DFT results

K3MnCr2Se6 [C2/m] was studied in DFT-r2SCAN, where its magnetisation equals 0.41 T and its spin polarisation at Fermi level equals 100 %. Within DFT-r2SCAN, TiAgF6 [Fm-3m] is found to have a formation energy of -2.72 eV per atom.